Computed values

| crystal | symmetry | functional | result |
|---|---|---|---|
| Ga6Pd4Sr | P-6m2 | r²SCAN | unit-cell volume 191.1 Å³; number of formula units Z 1 |
| In2Pd3Zn | P-3m1 | r²SCAN | unit-cell volume (Z = 1) 98.10 Å³ |
| ScNbO4 | Pc | GGA-PBEsol | unit-cell volume (Z = 2) 128.8 Å³ |
| GaMnNi3 | C2/c | GGA-PBEsol | unit-cell volume (20 atoms) 224.8 Å³; volume per atom 11.24 Å³ |